Computed values

Calculations on Eu(NO3)3 (P21/c) with r²SCAN+rVV10 yield a net moment μ_net of the free-standing layer of 6 μB per formula unit, a monolayer thickness t (top to bottom atomic plane) of 9.52 angstrom, a relaxation strain of the exfoliated layer of 0.0 %, a bulk interlayer spacing of 10.91 angstrom and a closest atomic contact between neighboring layers of 2.92 angstrom. Calculations on CrAsSe4 (C2/m) with r²SCAN+rVV10 yield a net moment μ_net of the free-standing layer of 2.5 μB per formula unit, a monolayer thickness t (top to bottom atomic plane) of 2.97 angstrom, a bulk interlayer spacing of 5.82 angstrom and a closest atomic contact between neighboring layers of 3.52 angstrom. Calculations on Ni2CoCl6 (C2/m) with r²SCAN+U+rVV10 yield a net moment μ_net of the free-standing layer of 7 μB per formula unit, a monolayer thickness t (top to bottom atomic plane) of 2.67 angstrom, a relaxation strain of the exfoliated layer of 0.0 %, a bulk interlayer spacing of 5.73 angstrom and a closest atomic contact between neighboring layers of 3.64 angstrom.